{"compound": "tetragonal Mg2Ag2In(1 0 0) surface", "space_group": "P4/mbm", "system": "t_film = 11.3 Å", "method": "BLYP", "work function [eV]": 3.44}
{"compound": "hexagonal MnAl2Si(10-11) surface", "space_group": "P63/mmc", "system": "top layer Al, then AlSi", "method": "r2SCAN", "work function [eV]": 4.40}
{"compound": "hexagonal Pt2SnBi(11-20) surface", "space_group": "P-6m2", "system": "t_film = 8.5 Å", "method": "HSE06", "work function [eV]": 4.52}
{"compound": "orthorhombic ScCo2Sn2(0 1 0) surface", "space_group": "Pmmn", "method": "r2SCAN", "work function [eV]": 4.08}
{"compound": "Pd3Te2", "space_group": "Cmcm", "system": "(001) surface, ending in half a plane of PdTe over Pd", "method": "r2SCAN", "work function [eV]": 4.80}
{"compound": "cubic Mg3Mn2Al18(1 1 0) surface", "space_group": "Fd-3m", "system": "top layer half a plane of MgMn, then 2 Al", "method": "r2SCAN", "work function [eV]": 4.11}
{"compound": "ErAl3Ge3", "space_group": "R-3", "system": "(11-26) surface", "method": "r2SCAN", "work function [eV]": 3.59}
{"compound": "orthorhombic ZrTi2N(0 4 1) surface", "space_group": "Cmmm", "method": "r2SCAN", "work function [eV]": 2.85}
{"compound": "tetragonal Ti3Ru2Pt(1 0 1) surface", "space_group": "P4/mmm", "system": "t_film = 11.7 Å", "method": "vdW-DF3-opt1", "work function [eV]": 3.96}
{"compound": "tetragonal YAg2Si2(1 0 1) surface", "space_group": "I4/mmm", "system": "top layer half a plane of Y, then Ag", "method": "r2SCAN", "work function [eV]": 2.84}
{"compound": "BaRhPdBi2", "space_group": "P21/m", "system": "(010) surface", "method": "r²SCAN+rVV10", "work function [eV]": 3.74}
{"compound": "hexagonal Tb6FeSb2(11-20) surface", "space_group": "P-62m", "system": "top layer 2 Tb, then FeSb2", "method": "r²SCAN+rVV10", "work function [eV]": 3.14}
{"compound": "tetragonal Ta2PtBe2(3 0 1) surface", "space_group": "P4/mbm", "method": "r2SCAN", "work function [eV]": 4.37}
{"compound": "rhombohedral V3W(24-61) surface", "space_group": "R-3m", "method": "PBEsol", "work function [eV]": 4.10}
{"compound": "MgCr2C", "space_group": "P63/mmc", "system": "(0001) surface", "method": "PBEsol", "work function [eV]": 3.08}
{"compound": "Y3Au2In", "space_group": "P4/mmm", "system": "(100) surface, ending in half a plane of Au2In over 3 Y", "method": "r2SCAN", "work function [eV]": 3.88}